When trigonal MgMn2P2 [P-3m1, #164] is calculated with HSEsol (remark: doubtful), the cell volume V is 93.19 Å³ and the number of atoms in the cell is 5.
We ran DFT-PBE on orthorhombic CaSrSi [Pnma, #62] and found that its cell volume V is 369.6 Å³ and its number of atoms in the cell is 12.
When rhombohedral GeGa2Te4 [R-3m, #166] is calculated with DFT (LDA), the cell volume V (hexagonal axes) is 543.3 Å³, the number of formula units Z is 3 and the volume per atom is 25.87 Å³.
We ran rSCAN on hexagonal NbIrGe [P-6m2, #187] and found that its cell volume V (Z = 1) is 46.08 Å³.